{"compound": "RbBeSb", "space_group": "P63/mmc", "method": "hybrid DFT (HSE06)", "unit cell volume [Å³]": 178.1, "number of atoms in the cell": 6}
{"compound": "Zn₄RuLu", "space_group": "#216", "method": "PET-OMAD-S (machine-learned potential)", "cell volume V [Å³]": 351.7, "number of atoms in the cell": 24}
{"compound": "β-TaLi₃O₄", "space_group": "#15", "method": "hybrid DFT (HSE06)", "conventional cell volume [Å³]": 596.5, "number of atoms in the cell": 64, "volume per atom [Å³]": 9.320}
{"compound": "CaAg₂Cl₄", "space_group": "#12", "method": "vdW-DF3-opt2", "conventional cell volume (Z = 2) [Å³]": 352.6}
{"compound": "VZr₂Si", "space_group": "#12", "method": "DFT (r2SCAN)", "conventional cell volume [Å³]": 2612, "number of atoms in the cell": 144}
{"compound": "NbTaN", "space_group": "#129", "method": "rev-vdW-DF2", "unit-cell volume (6 atoms) [Å³]": 78.07, "volume per atom [Å³]": 13.01}
{"compound": "LiSbO₃", "space_group": "#70", "method": "DFT (r2SCAN)", "cell volume [Å³]": 925.6, "number of formula units Z": 16}
{"compound": "Ga₂InScO₆", "space_group": "#44", "method": "MACE-MPA-0 (machine-learned potential)", "unit cell volume [Å³]": 467.7, "number of formula units Z": 4}
{"compound": "Au5FCl4", "space_group": "I4/mmm", "method": "SevenNet-l3i5+D3(BJ) (machine-learned potential)", "cell volume V (Z = 2) [Å³]": 511.4, "volume per atom [Å³]": 25.57}
{"compound": "W₂Ti", "space_group": "#227", "method": "BLYP", "cell volume V (Z = 8) [Å³]": 433.2}
{"compound": "CrTaB₂", "space_group": "#38", "method": "DFT (r2SCAN)", "cell volume [Å³]": 78.56, "number of atoms in the cell": 8}
{"compound": "ZnGaPS", "space_group": "R3m", "method": "DFT-LDA", "unit cell volume (hexagonal axes, Z = 3) [Å³]": 232.3}